DFT results

## WGe2SiO8 [#12]
DFT (LDA) results
volume of the unit cell (24 atoms): 222.6 Å³

## MoCoNi [P3m1]
MACE-MPA-0 (machine-learned potential) results
volume of the unit cell (3 atoms): 38.02 Å³
volume per atom: 12.67 Å³